{"compound": "BaCa4Zn", "space_group": "P4/mmm", "method": "r²SCAN", "resistivity times mean free path along worst axis [×10⁻¹⁶ Ω m²]": 64.3, "spin polarisation of current [%]": -4}
{"compound": "Y2Pt5Ga4", "space_group": "Fmmm", "method": "r²SCAN", "resistivity times mean free path along worst axis [×10⁻¹⁶ Ω m²]": 34.6}